r2SCAN predicts that α-manganese monoarsenide (space group P63/mmc, No. 194) has a width of the hyperbolic region of 0.00 eV and an average interband ε₂ between 800 and 2500 nm of 38.
r2SCAN gives Ti2Pd9In (space group P4/mmm) a width of the hyperbolic region of 0.00 eV and an average interband ε₂ between 800 and 2500 nm of 35.
r2SCAN gives ZnIn3 (space group Pnma, No. 62) a width of the hyperbolic region of 0.00 eV and an average interband ε₂ between 800 and 2500 nm of 86.
r2SCAN gives YCu8In3 (space group R3m, No. 160) a width of the hyperbolic region of 0.00 eV and an average interband ε₂ between 800 and 2500 nm of 63.
r2SCAN gives Ca6Zn5Ga (space group Cmmm, No. 65) a width of the hyperbolic region of 0.00 eV and an average interband ε₂ between 800 and 2500 nm of 17.
r2SCAN predicts that LaMgPdGe2 (space group I-4m2, No. 119) has a width of the hyperbolic region of 0.00 eV and an average interband ε₂ between 800 and 2500 nm of 23.
r2SCAN gives Sr2Ir4ZnSn3 (space group P-4m2, No. 115) a width of the hyperbolic region of 0.00 eV and an average interband ε₂ between 800 and 2500 nm of 36.
r2SCAN predicts that Nb3In (space group Cmcm, No. 63) has a width of the hyperbolic region of 0.00 eV and an average interband ε₂ between 800 and 2500 nm of 49.
r2SCAN gives RuAuAl2 (space group P4/mmm, No. 123) a width of the hyperbolic region of 0.00 eV and an average interband ε₂ between 800 and 2500 nm of 22.
r2SCAN gives Co3Ni (space group P4/mmm, No. 123) a width of the hyperbolic region of 0.00 eV and an average interband ε₂ between 800 and 2500 nm of 40.
r2SCAN predicts that La7Ru2Ga2 (space group Imm2) has a width of the hyperbolic region of 0.00 eV and an average interband ε₂ between 800 and 2500 nm of 47.
r2SCAN predicts that MgHf2Zr3 (space group P4/mmm, No. 123) has a width of the hyperbolic region of 0.00 eV and an average interband ε₂ between 800 and 2500 nm of 45.
r2SCAN predicts that La2Ni4Ga3Sn (space group P-4m2, No. 115) has a width of the hyperbolic region of 0.00 eV and an average interband ε₂ between 800 and 2500 nm of 42.
r2SCAN+rVV10 gives PtSiBi (space group R-3m, No. 166) a width of the hyperbolic region of 0.00 eV and an average interband ε₂ between 800 and 2500 nm of 27.
r2SCAN predicts that CoRh2 (space group P-3m1, No. 164) has a width of the hyperbolic region of 0.00 eV and an average interband ε₂ between 800 and 2500 nm of 94.
r2SCAN gives Ti2AgZn3 (space group P4/mmm, No. 123) a width of the hyperbolic region of 0.00 eV and an average interband ε₂ between 800 and 2500 nm of 35.
r2SCAN gives Y4Mg3 (space group I4/mmm) a width of the hyperbolic region of 0.00 eV and an average interband ε₂ between 800 and 2500 nm of 36.
r2SCAN gives LaAgGa (space group C2/m, No. 12) a width of the hyperbolic region of 0.00 eV and an average interband ε₂ between 800 and 2500 nm of 29.
r2SCAN predicts that Sc5ZrAu4 (space group P4/mmm) has a width of the hyperbolic region of 0.00 eV and an average interband ε₂ between 800 and 2500 nm of 32.
r2SCAN gives Ca2CoAuN (space group P4/mmm) a width of the hyperbolic region of 0.00 eV and an average interband ε₂ between 800 and 2500 nm of 18.
r2SCAN predicts that Mg5Pt2AgIn2 (space group P4/mbm, No. 127) has a width of the hyperbolic region of 0.00 eV and an average interband ε₂ between 800 and 2500 nm of 70.
r2SCAN predicts that Ni2PdZn3 (space group P4/mmm, No. 123) has a width of the hyperbolic region of 0.00 eV and an average interband ε₂ between 800 and 2500 nm of 22.
r2SCAN gives Ba2AgIn2 (space group C2/m, No. 12) a width of the hyperbolic region of 0.00 eV and an average interband ε₂ between 800 and 2500 nm of 28.
r2SCAN gives Sr2Mg17 (space group R-3m, No. 166) a width of the hyperbolic region of 0.00 eV and an average interband ε₂ between 800 and 2500 nm of 54.
r2SCAN predicts that Ca2Ni3RhSi4 (space group P-4m2) has a width of the hyperbolic region of 0.00 eV and an average interband ε₂ between 800 and 2500 nm of 42.
r2SCAN gives Ta5W4Pt (space group P4/mmm, No. 123) a width of the hyperbolic region of 0.00 eV and an average interband ε₂ between 800 and 2500 nm of 58.
r2SCAN predicts that PdAu2Ga4 (space group C2/m, No. 12) has a width of the hyperbolic region of 0.00 eV and an average interband ε₂ between 800 and 2500 nm of 47.
r2SCAN gives LaPtIn (space group P-62m, No. 189) a width of the hyperbolic region of 0.00 eV and an average interband ε₂ between 800 and 2500 nm of 28.
r2SCAN gives ordered SrIn0.5Ga1.5 (space group Fmmm, No. 69) a width of the hyperbolic region of 0.00 eV and an average interband ε₂ between 800 and 2500 nm of 15.
r2SCAN predicts that SmPt2Si2 (space group P4/nmm, No. 129) has a width of the hyperbolic region of 0.00 eV and an average interband ε₂ between 800 and 2500 nm of 25.
r2SCAN gives Sr2AgZn (space group P4/mmm) a width of the hyperbolic region of 0.00 eV and an average interband ε₂ between 800 and 2500 nm of 20.
r2SCAN gives Mg6Rh2Cu (space group P-3m1) a width of the hyperbolic region of 0.00 eV and an average interband ε₂ between 800 and 2500 nm of 29.